trigonal Ca2MgCu2 [P-3m1], neutral vacancy on the Cu sublattice (V_Cu), 30-atom cell by AM05 → DOS near E_F (about ±0.4 eV) 0.670 states/eV per atom
monoclinic BaTeF6 [Cm] by r2SCAN+rVV10 → calculated smallest direct gap 5.09 eV
Ti4Pd4Cu4Ga2AlIn [I-42m] by SOGGA11 → mean atomic volume 15.4 Å³/atom
monoclinic Ca2MgBi2 [Pm] by HSE → calculated smallest direct gap 0.42 eV
Ba2LaMoO6 [C2/m], (11-1) surface, ending in O over Ba, from the bulk band edges by HSE → conduction band minimum below the vacuum level 1.12 eV
hexagonal Sc3RhIn3Sn2 [P-62m], (10-10) surface plane, 19.0 Å film by HSE → DOS near E_F (about ±0.2 eV) 0.282 states/eV per atom
cubic scandium sesquioxide [Ia-3], Mg on the Sc site (Mg_Sc) by HSE → total magnetic moment in charge state 0 1 Bohr magnetons, total magnetic moment in charge state -1 0 Bohr magnetons
orthorhombic Nb2B3 (010) on an orthorhombic SrZnO2 (101) substrate by r2SCAN+rVV10 with HSE06 band edges (remark: this method failed a lab check: a barrier's change between two metals on one substrate) → n-SBH 0.27 eV, p-SBH 3.59 eV